Calculated properties

Q: What does DFT (LDA) give for In2CaGe (space group #225) (on the lattice of Li2CaGe)?
A: The density of states within about 0.2 eV of the Fermi level is 0.378 states/eV per atom and the mean Fermi velocity is 9.770 10⁵ m/s.